Simulation summary

Task: estimate the r2SCAN+rVV10 result for Cs3CeU2S6 (cesium cerium uranium sulfide) (C2/m).
Answer: volume per atom 31 Å³/atom

Q: What does r²SCAN give for Sc2MgMo (Pmmm)?
A: The volume per atom is 21 Å³/atom.